r2SCAN meta-GGA run on Sr6Au2N (space group P21/c) finished: principal EFG component Vzz at the N site = 0.83 ×10²¹ V/m², nitrogen electric field gradient (EFG) asymmetry parameter = 0.93, magnitude of CQ(N) = 0.410 MHz, position of the highest-frequency peak in the nitrogen NQR spectrum = 0.402 MHz
DFT (PBEsol) run on Pd₈Ge (space group I4/mmm), neutral antisite Ge on the Pd sublattice (Ge_Pd) (next to 2 Ge and 10 Pd), Pd-rich limit, 27-atom supercell finished: energy of formation = 0.2 eV
r2SCAN meta-GGA run on Ag₂BaBSe₄ (space group I4̄2m) finished: elastic constant C11 = 96.4 GPa, elastic constant C12 = 53.6 GPa, elastic constant C13 = 36.4 GPa, elastic constant C33 = 57.6 GPa, elastic constant C44 = 17.0 GPa, elastic constant C66 = 31.2 GPa
r2SCAN meta-GGA run on RuCr₃V₄ (space group Pmmm) finished: Ru local moment = 0.38 μB
GW (G0W0 from r2SCAN) run on PdTeO₃ (space group P2₁/m), ε_biax = +2% in the (001) plane finished: computed minimum direct band gap = 2.353 eV, median photon energy of the optical transitions = 6.809 eV
HSE06 hybrid DFT run on Pb₃SSe₂(010) (space group P2₁/m), 8.5 Å thick finished: γ_surf = 0.2 J m⁻²
r2SCAN+rVV10 run on Ag₃CsSe₂ (space group C2/m) finished: elastic constant C44 = 15.3 GPa, elastic constant C55 = 18.3 GPa, elastic constant C66 = 12.3 GPa, elastic constant C15 = -6.6 GPa, elastic constant C25 = 4.6 GPa, elastic constant C35 = 2.7 GPa
HSE06 hybrid DFT run on Sr₂NiP₂O₈ (space group P2₁/c) finished: computed band-gap energy = 5.3 eV
DFT (PBEsol) run on Na7SbO6 (space group R3) finished: ε(0) = 9
r2SCAN+U run on CuTi₂P₃O₁₂ (space group Cc) finished: net magnetization = 0.0 Bohr magnetons per atom
r2SCAN with HSE06 band edges run on TiSnO4 (space group Cm), Cl on O's site, site 2a at 0.12 0 0.78, in the growth that favours it most (remark: further charges may be stable) finished: defect formation energy at the valence band maximum (q = +1) = -1.08 eV
r2SCAN meta-GGA run on Ti₅ScN₃ (space group Imma) finished: modulus of rigidity (G) = 113 GPa, Young's modulus E = 280 GPa
r2SCAN+SOC run on Bi₃Sn₃Cu₄Au₂ (space group P3m1), neutral vacant Cu site (Va_Cu) (site 1 of 4), 36-atom simulation cell finished: density of electronic states g(E) within roughly 0.4 eV on either side of the Fermi level = 0.402 states/eV per atom
r2SCAN+rVV10 run on CdRaOSe (space group P6₃mc) finished: computed lowest direct bandgap = 1.90 eV, computed SOC-corrected band gap = 1.62 eV
r2SCAN meta-GGA run on Ba8PtIn2 (space group C2/m) finished: minimum Ba–Pt interatomic distance = 3.18 Å, minimum Ba–In interatomic distance = 3.60 Å
r2SCAN meta-GGA run on GaZr₃N(130) (space group Cmcm), Ga termination above Zr finished: γ_surf = 1.8 J m⁻²
r2SCAN+D3(BJ) run on ordered SnS₀.₇₅Se₀.₂₅Te (space group P3m1), neutral vacant Te site (Va_Te) (site 1 of 4), 36-atom simulation cell, with respect to the elemental phases (remark: doubtful: the cells may differ in a second way, such as a distortion that only some of them made, so their differences needn't come from the stated change) finished: energy of formation = 0.5 eV
r2SCAN meta-GGA run on SrLaPt2 (space group P21/m) finished: strontium 4d density of states at the Fermi energy per eV per strontium atom = 0.43, lanthanum 5d density of states at the Fermi energy per eV per lanthanum atom = 0.67, lanthanum 4f density of states at the Fermi energy per eV per lanthanum atom = 0.056, platinum 5d density of states at the Fermi energy per eV per platinum atom = 0.11
r2SCAN + spin-orbit coupling run on MnRa₂Si₂O₇ (space group P4̄2₁m) finished: magnetocrystalline anisotropy K = -0.023 MJ/m³, magnetocrystalline anisotropy energy = -0.028 meV per magnetic atom
r2SCAN+U run on Ag2UBr6 (space group R-3) finished: average Bader charge of Ag = 0.55 e, average Bader charge of U = 2.24 e, average Bader charge of Br = -0.55 e
r2SCAN meta-GGA run on Ca3Al2As4 (space group C2/c) finished: formation energy from the elements = -1.1 eV per atom
r2SCAN + spin-orbit coupling run on DyAsS (space group Pnma), electrons as charge carriers (remark: The undoped crystal's own electrons and holes change the coefficient by 10 μV/K or more up to 10¹⁹ per cm³ at 300 K, up to 10²⁰ at 600 K and up to 10²⁰ at 900 K, and the second set's often at heavier doping and lower temperature too. Those values hang on the gap, and on giving electrons and holes the same relaxation time. r2SCAN usually makes a gap too narrow. In the DFT code and without spin-orbit coupling, HSE06 gives these bands a gap of 0.03 eV) finished: S (600 K, doping 1e+18 cm⁻³) = -81 μV/K, S (600 K, doping 1e+19 cm⁻³) = -126 μV/K, S (600 K, doping 1e+20 cm⁻³) = -157 μV/K, S (600 K, doping 1e+21 cm⁻³) = -42 μV/K
r2SCAN meta-GGA run on Y₂CSe (space group P6₃/mmc) finished: convex hull distance ΔE_hull = 12 meV/atom, cohesive energy = 5.99 eV per atom, ρ = 5.49 g/cm^3
r2SCAN meta-GGA run on WO(P2O7) (space group C2/m) finished: non-SOC r2SCAN band gap = 2.53 eV